DFT results

| Crystal | Symmetry | Case | Method | Remark | Result |
|---|---|---|---|---|---|
| Ag3As11 | Cm | - | MACE-MPA-0 (machine-learned potential) | - | minimum optical phonon frequency ω_min at the Γ point (imaginary modes negative) 39.80 cm⁻¹ |
| RuNb5 | P4/mmm | -0.8% uniaxial strain along [100] | hybrid DFT (HSE06) | - | minimum optical phonon frequency ω_min at the Γ point (imaginary modes negative) 83.87 cm⁻¹ |
| In4AgNi | P4/mmm | - | DFT (r2SCAN) | - | minimum optical phonon frequency ω_min at the Γ point (imaginary modes negative) 71.35 cm⁻¹ |
| Sn2Ir2Cd | P-3m1 | +3% biaxial strain in the (0001) plane | HISS | - | minimum optical phonon frequency ω_min at the Γ point (imaginary modes negative) 68.26 cm⁻¹ |
| AlNaNH | P63mc | - | PET-OMat-S (machine-learned potential) | - | minimum optical phonon frequency ω_min at the Γ point (imaginary modes negative) 104.2 cm⁻¹ |
| ZnPbO2 | Pnma | at 8 GPa | hybrid DFT (HSE06) | - | minimum optical phonon frequency ω_min at the Γ point (imaginary modes negative) 32.98 cm⁻¹ |
| CoMnTe | F-43m | -3% uniaxial strain along [111] | PET-OMat-S (machine-learned potential) | - | minimum optical phonon frequency ω_min at the Γ point (imaginary modes negative) 178.0 cm⁻¹ |
| CdAg2SiTe4 | I-42m | - | DFT-PBEsol | - | minimum optical phonon frequency ω_min at the Γ point (imaginary modes negative) 26.99 cm⁻¹ |
| Ag3LiPd2Y6 | I4mm | - | DFT (r2SCAN) | - | minimum optical phonon frequency ω_min at the Γ point (imaginary modes negative) 42.00 cm⁻¹ |
| MoSi2-type Ti2Pd | I4/mmm | -0.75% biaxial strain in the (110) plane | DFT (r2SCAN) | - | minimum optical phonon frequency ω_min at the Γ point (imaginary modes negative) 151.7 cm⁻¹ |
| AuK4RbSb2 | R-3m | - | DFT-PBEsol | - | minimum optical phonon frequency ω_min at the Γ point (imaginary modes negative) 36.96 cm⁻¹ |
| V4NbHf | F-43m | - | MACE-MPA-0 (machine-learned potential) | - | minimum optical phonon frequency ω_min at the Γ point (imaginary modes negative) 113.7 cm⁻¹ |
| CuV5 | Cmmm | - | HISS | - | minimum optical phonon frequency ω_min at the Γ point (imaginary modes negative) 148.1 cm⁻¹ |
| PdSrF6 | Fm-3m | +2% biaxial strain in the (001) plane | PET-MAD-S 1.6 (machine-learned potential) | - | minimum optical phonon frequency ω_min at the Γ point (imaginary modes negative) -80.32 cm⁻¹ |
| CsSiS3 | P-1 | - | HISS+SOC | doubtful: the cell's symmetry or starting geometry may have kept it from a lower structure | minimum optical phonon frequency ω_min at the Γ point (imaginary modes negative) 52.58 cm⁻¹ |
| CoCr2 | Fd-3m | -0.5% biaxial strain in the (111) plane | DFT (r2SCAN) | - | minimum optical phonon frequency ω_min at the Γ point (imaginary modes negative) 140.7 cm⁻¹ |
| BiSrAsO6 | P312 | -2.4% biaxial strain in the (0001) plane | DFT (r2SCAN) | - | minimum optical phonon frequency ω_min at the Γ point (imaginary modes negative) 106.2 cm⁻¹ |
| BiAlS3 | P21/m | - | DFT-PBEsol | - | minimum optical phonon frequency ω_min at the Γ point (imaginary modes negative) 42.61 cm⁻¹; average electronic part of the relative permittivity 9.090; lattice thermal conductivity at 300 K, averaged over x, y and z 3.356 W/mK; isotropic average of the lattice thermal conductivity tensor at 300 K in the absence of isotopic disorder 3.363 W/mK; n∞ (orientational average) 3.015 |
| Hg4SSe3 | P-4m2 | - | PET-MAD-S 1.6 (machine-learned potential) | - | minimum optical phonon frequency ω_min at the Γ point (imaginary modes negative) 18.95 cm⁻¹ |
| Ir2CdGa | Fm-3m | - | PET-MAD-S 1.6 (machine-learned potential) | - | minimum optical phonon frequency ω_min at the Γ point (imaginary modes negative) 113.2 cm⁻¹ |
| Nb3As2P | Imm2 | - | MACE-MPA-0 (machine-learned potential) | - | minimum optical phonon frequency ω_min at the Γ point (imaginary modes negative) 103.2 cm⁻¹ |
| SnIn2Au2Sb | R3m | - | SevenNet-l3i5 (machine-learned potential) | - | minimum optical phonon frequency ω_min at the Γ point (imaginary modes negative) 23.02 cm⁻¹ |
| As3PTe6 | Pm | - | rVV10 | - | minimum optical phonon frequency ω_min at the Γ point (imaginary modes negative) 43.98 cm⁻¹ |
| ZnCs2F5 | P4/mmm | +1% biaxial strain in the (001) plane | hybrid DFT (HSE06) | - | minimum optical phonon frequency ω_min at the Γ point (imaginary modes negative) 50.10 cm⁻¹ |